DFT results

DFT-PBEsol run on Al1 Co3 Fe2 in #164 finished: unit cell volume (Z = 2) = 133.0 Å³
DFT (r2SCAN) run on Au1 Ga1 S2 in #122 finished: unit cell volume = 338.4 Å³, number of atoms in the cell = 16
rMS-RPBEl run on Ag1 Al1 Ta1 Ti1 in #47 finished: unit cell volume = 66.64 Å³, number of atoms in the cell = 4, volume per atom = 16.66 Å³
DFT-PBEsol run on Ag3 Bi1 Se4 in #38 finished: unit cell volume = 404.7 Å³, number of atoms in the cell = 16, volume per atom = 25.29 Å³
GFN1-xTB (tight binding) run on Hf1 N8 Si5 in #216 finished: unit cell volume (56 atoms) = 541.6 Å³, volume per atom = 9.672 Å³
HSE12 run on MgPdGa in P-6m2 finished: unit cell volume = 49.36 Å³, number of formula units Z = 1
DFT (r2SCAN) run on Pb3 Se2 Te1 in #12 finished: unit cell volume (Z = 2) = 375.7 Å³
hybrid DFT (HSE06) run on O6 Po1 Ti2 in #62 finished: unit cell volume (36 atoms) = 415.4 Å³, volume per atom = 11.54 Å³
revTPSS run on Au1 Cl4 Rb1 in #15 finished: unit cell volume (Z = 4) = 770.6 Å³, volume per atom = 32.11 Å³
DFT-PBEsol run on Ba1 C2 in #12 finished: unit cell volume = 270.1 Å³, number of formula units Z = 4
DFT (r2SCAN) run on I1 La2 Si1 in #194 finished: unit cell volume (Z = 2) = 269.3 Å³, volume per atom = 33.66 Å³
PET-OMAD-S (machine-learned potential) run on Mg2PtCd in P63/mmc finished: unit cell volume (Z = 2) = 153.2 Å³
SevenNet-l3i5 (machine-learned potential) run on Ni2 Si3 V1 in #115 finished: unit cell volume = 79.75 Å³, number of atoms in the cell = 6
r2SCAN+D3(BJ) run on Pd1 S4 Sn1 in #12 finished: unit cell volume (12 atoms) = 246.3 Å³
PET-OMAD-S (machine-learned potential) run on β-RuP4 in P-1 finished: unit cell volume = 229.8 Å³, number of formula units Z = 3
DFT-PBE run on Al1 Ga3 O6 in #8 finished: unit cell volume = 214.3 Å³, number of formula units Z = 2
PET-OMat-S (machine-learned potential) run on Al1 Mo1 in #123 finished: unit cell volume = 30.64 Å³, number of atoms in the cell = 2
MACE-MPA-0 (machine-learned potential) run on C1 Ga1 In2 W2 in #38 finished: unit cell volume (12 atoms) = 215.1 Å³
SevenNet-l3i5 (machine-learned potential) run on SrAl2ZrO6 in I-42m finished: unit cell volume = 208.1 Å³, number of formula units Z = 2, volume per atom = 10.40 Å³
r2SCAN+rVV10 run on Al2 Ca2 Se5 in #164 finished: unit cell volume = 231.7 Å³, number of formula units Z = 1, volume per atom = 25.74 Å³
r2SCANh run on Al18 In17 Mn1 P36 in #6 finished: unit cell volume = 1637 Å³, number of atoms in the cell = 72, volume per atom = 22.73 Å³
SevenNet-0 (machine-learned potential) run on N2 O1 Zr2 in #139 finished: unit cell volume (Z = 2) = 182.8 Å³
HSEsol run on Mo1 Zn4 Zr1 in #216 finished: unit cell volume (24 atoms) = 352.9 Å³
DFT-PBEsol run on Al2 As1 B6 P2 Sb5 in #8 finished: unit cell volume (Z = 2) = 575.1 Å³